## MgCuZn2O4 [I-42m, #121]
TM results
remark: doubtful: it includes the strain energy of another functional's geometry
formation energy per atom: -1.41 eV/atom

## monoclinic Ga2O3, vacancy–vacancy defect pair (V_{O}–V_{Ga})
r²SCAN results
remark: v_Ga–v_O can rearrange into a lower defect; at or just beyond a band edge in HSE06
(-/3-) level relative to the valence band maximum: 3.22 eV